Computed values

[r2SCAN] CaYAg10 (Pmmm): convex hull distance ΔE_hull = 51 meV atom⁻¹, E_coh = 3.03 eV/atom, N(E_F) = 0.49 per eV per atom, unrenormalised electronic heat capacity coefficient = 13.8 mJ/(mol K²), ρ = 8.15 g/cm^3